Computed values

PaPt2Al in P63/mmc by DFT-r2SCAN => cell volume V 151.3 Å³, number of formula units Z 2
LiCsO2Cl in Cm, No. 8 by SevenNet-0 (machine-learned potential) => cell volume V (Z = 2) 254.7 Å³
PbSnS3 in Cmcm by DFT-r2SCAN => cell volume V (Z = 4) 473.9 Å³
hafnium zirconium titanium nitride (HfZr2TiN2) in Amm2, No. 38 by DFT-r2SCAN => cell volume V 179.8 Å³, number of formula units Z 2, volume per atom 14.98 Å³
Ga7P3Sb4 in R3m, No. 160 by PW91 => cell volume V (hexagonal axes) 1109 Å³, number of formula units Z 3, volume per atom 26.40 Å³
Cs2H3N in Pnna, No. 52 by DFT-HSE06 => cell volume V (Z = 4) 577.0 Å³
Mg-Cu-Ag compound MgCu2Ag in P3m1, No. 156 by DFT-r2SCAN => cell volume V (12 atoms) 180.7 Å³
Sn6C5Ge in P3m1, No. 156 by rev-vdW-DF2 => cell volume V 216.3 Å³, number of formula units Z 1, volume per atom 18.03 Å³
Mg5S4Se in R3m, No. 160 by DFT-r2SCAN => cell volume V (hexagonal axes, 30 atoms) 701.3 Å³
Ti-Co compound TiCo in Pm-3m, No. 221 by DFT-PBE (remark: not the ground state) => cell volume V (2 atoms) 26.61 Å³, volume per atom 13.30 Å³
orthorhombic Ba2SiO4 in Pnma by rigid-ion Morse (force field) => cell volume V 462.2 Å³, number of atoms in the cell 28
dysprosium cobalt nickel oxide (DyCo3Ni4O12) in Im-3, No. 204 by PBE+U => cell volume V 388.0 Å³, number of formula units Z 2, volume per atom 9.700 Å³
Ra4TeSeF4 in Cmmm by PET-MAD-S 1.6 (machine-learned potential) => cell volume V (20 atoms) 586.5 Å³
PaIr3B2 in C2/m by DFT-r2SCAN => cell volume V 337.2 Å³, number of formula units Z 4
ZrSi2CGe2 in Imm2, No. 44 by DFT-PBEsol => cell volume V (12 atoms) 221.5 Å³
delafossite CoPtO2 by SOGGA11 => cell volume V (hexagonal axes, Z = 3) 121.9 Å³
lead cadmium tin telluride (PbCdSn2Te4) in P2/m, No. 10 by DFT-HSE06 => cell volume V 253.0 Å³, number of formula units Z 1, volume per atom 31.62 Å³
AlSiSbN4 in R3, No. 146 by PET-MAD-S 1.6 (machine-learned potential) => cell volume V (hexagonal axes) 351.1 Å³, number of atoms in the cell 21
zinc nickel iron oxide (ZnNi3Fe2O8) in Imm2, No. 44 by DFT-r2SCAN => cell volume V (Z = 2) 283.1 Å³
beryllium molybdate (BeMoO4) in F-43m, No. 216 by DFT (LDA) => cell volume V (Z = 4) 457.3 Å³, volume per atom 19.05 Å³
GaSH in P1, No. 1 by DFT (LDA) => cell volume V 105.1 Å³, number of formula units Z 2
Ba-Ca-Au-Ga compound BaCaAuGa in R3m, No. 160 by DFT-r2SCAN => cell volume V (hexagonal axes) 413.5 Å³, number of atoms in the cell 12, volume per atom 34.45 Å³
Lu-Au-Al compound LuAuAl in P-62m, No. 189 by DFT-PBEsol => cell volume V (Z = 3) 175.1 Å³
AlCrMgO4 spinel in Imma, No. 74 by DFT-r2SCAN => cell volume V 274.9 Å³, number of atoms in the cell 28
Hf3Zr in Pm-3m by MACE-MPA-0 (machine-learned potential) => cell volume V 89.99 Å³, number of atoms in the cell 4, volume per atom 22.50 Å³
magnesium hexafluorostannate (MgSnF6) in Fm-3m, No. 225 by DFT-r2SCAN => cell volume V (32 atoms) 487.3 Å³, volume per atom 15.23 Å³
barium hafnium selenide (BaHfSe3) in Amm2, No. 38 by DFT-r2SCAN => cell volume V (Z = 2) 283.6 Å³, volume per atom 28.36 Å³
CdAg2SiTe4 in I-42m, No. 121 by DFT-r2SCAN => cell volume V 504.4 Å³, number of atoms in the cell 16
neighborite (sodium magnesium fluoride) by PBE0 => cell volume V (20 atoms) 226.4 Å³
VTi2SbN in Cmcm, No. 63 by DFT-r2SCAN => cell volume V (20 atoms) 291.2 Å³
LuGaAl2O6 in Cm by DFT-PBEsol => cell volume V 224.1 Å³, number of formula units Z 2, volume per atom 11.20 Å³
SrGa2 in P6/mmm by DFT-PBEsol => cell volume V (Z = 1) 75.15 Å³